Simulation summary

Compound  Symmetry  Method  Unit cell volume (3 atoms) [Å³]
BiSI  No. 156  r²SCAN+D4  99.48